DFT results

According to DFT-HSE06, Hg8Cd7PdO16 [P-1] has a ρ of 8.69 g/cm3 and an energy relative to competing phases of 33 meV/atom.

According to DFT-PBEsol, Ag₄Cu [Fmmm] has a ρ of 10.53 g/cm3, a mean nearest-neighbour distance of 2.734 Å and an average distance between Cu and its 12 nearest neighbours of 2.722 Å.

At the r²SCAN+rVV10 level, a-Ge₄₈Te₅₂ (at.%) (remark: a learned potential made the glass) shows a mass density of 5.56 g/cm3.

According to r²SCAN+rVV10, BiMoO₄ [P1̄] has a ρ of 7.37 g/cm3, an energy relative to competing phases of 100 meV/atom and a cohesive energy of 5.12 eV atom⁻¹.

According to DFT-r2SCAN, ZrFe₂Al₅ [Cmme] has a ρ of 4.70 g/cm3.

According to DFT-r2SCAN, Zr₄CoPd₄Pb₄ [P4̄3m] has a ρ of 10.23 g/cm3, an energy relative to competing phases of 80 meV/atom, a cohesive energy of 4.75 eV atom⁻¹ and a N(E_F) of 0.21 per eV per atom.

According to r²SCAN+U, CaFeRuO₄ [P2₁/c] has a ρ of 5.73 g/cm3 and an energy relative to competing phases of 56 meV/atom.

At the DFT-r2SCAN level, YV₅Co₃ [I4/mmm] shows a ρ of 6.76 g/cm3, an energy relative to competing phases of 111 meV/atom, a cohesive energy of 4.67 eV atom⁻¹ and a N(E_F) of 0.84 per eV per atom.